DFT results

## Ni6Pd in R-3m
r²SCAN results
remark: another spin order may be lower
magnetic moment per formula unit: 4.85 μB

## Os4ReZr5 in P4/m
r²SCAN results
magnetic moment per formula unit: 0.00 μB

## CoSiY2 in P6_3/mmc
r²SCAN results
remark: the magnetic order is undecided
magnetic moment per formula unit: 0.17 μB

## V7Zn in R-3m
r²SCAN results
remark: the magnetic order is undecided
magnetic moment per formula unit: 0.47 μB

## Tl2Sb4S in R-3m
r2SCAN+rVV10 results
magnetic moment per formula unit: 0.00 μB

## F6PdSn in R-3
r²SCAN results
magnetic moment per formula unit: 0.00 μB

## FeHf3Ir2 in P4/mmm
LDA results
remark: doubtful; another spin order may be lower
magnetic moment per formula unit: 0.90 μB

## Al2MgRu in P4/mmm
r²SCAN results
magnetic moment per formula unit: 0.00 μB

## F7Fe2Li in I2_12_12_1
r2SCAN+U results
magnetic moment per formula unit: 0.00 μB

## TiSi5C5Sn in P3m1
rev-vdW-DF2 results
magnetic moment per formula unit: 0.22 μB

## AlMnPt2 in Fm-3m
r²SCAN results
remark: the magnetic order is undecided
magnetic moment per formula unit: 0.00 μB

## CaTi2O4-type Cr2MgO4
HSE06+D3 results
remark: in its own antiferromagnetic order
magnetic moment per formula unit: 0.00 μB

## Cu3MgO4 in P-43m
vdW-DF-cx results
remark: another spin order may be lower
magnetic moment per formula unit: 2.07 μB

## CeCl7Re in P4_2/mmc
HSE06 results
magnetic moment per formula unit: 0.00 μB

## BeIrLu in P4/nmm
r²SCAN results
magnetic moment per formula unit: 0.00 μB

## BO3Y in P6_322
r²SCAN results
magnetic moment per formula unit: 0.00 μB

## GdNiSb2 in P4/nmm
EV93 results
remark: other calculations of this phase find no net moment
magnetic moment per formula unit: 7.03 μB

## N2TaZn in Immm
r²SCAN results
magnetic moment per formula unit: 0.00 μB

## AlFeMn in Pnma
r²SCAN results
magnetic moment per formula unit: 0.00 μB

## Co3Ni in P6_3/mmc
r²SCAN results
magnetic moment per formula unit: 6.06 μB

## ScTiTaB6 in P-6m2
PBE results
magnetic moment per formula unit: 0.00 μB

## TaO in P-62m
r²SCAN results
magnetic moment per formula unit: 0.00 μB

## Fe8TiZr3 in R3m
r²SCAN results
magnetic moment per formula unit: 14.03 μB

## AgCoInPd in Pmmm
r²SCAN results
remark: another spin order may be lower
magnetic moment per formula unit: 1.77 μB

## Cu4In2MgMn in P4/mmm
r²SCAN results
magnetic moment per formula unit: 4.1 μB

## AlCoTi in P-62m
PBEsol+SOC results
magnetic moment per formula unit: 0.08 μB

## F6LiPtRh in P-31c
r²SCAN results
magnetic moment per formula unit: 0.00 μB

## Co4Nb3Si4Ta in Pmm2
HSE06 results
remark: another spin order may be lower
magnetic moment per formula unit: 8.16 μB

## OSeV in Cmmm
r²SCAN results
remark: another spin order may be lower
magnetic moment per formula unit: 1.04 μB

## ZnSe2 in P-421m
HSE06 results
magnetic moment per formula unit: 0.00 μB

## Co2Na7O6 in C2/c
LDA results
remark: in its own antiferromagnetic order
magnetic moment per formula unit: 0.00 μB

## Ca4NiO5 in C2/m
r2SCAN+U results
remark: the magnetic order is undecided
magnetic moment per formula unit: 2.0 μB